Simulation summary

When Hf1 O4 Zr1 (P-3m1, no. 164) is calculated with DFT-LDA, the unit cell volume is 79.44 Å³ and the number of formula units Z is 1.

When Co1 In2 Mn1 O6 (R3, no. 146) is calculated with r2SCAN+U, the volume of the unit cell (hexagonal axes, 30 atoms) is 332.1 Å³.

When Ca2 Ni3 O8 (C2/m, no. 12) is calculated with r2SCAN+U+rVV10, the conventional cell volume is 284.4 Å³ and the number of formula units Z is 2.

When Al2 La1 O6 Y1 (P4/mmm, no. 123) is calculated with MACE-MPA-0 (machine-learned potential), the conventional cell volume is 106.9 Å³ and the number of formula units Z is 1.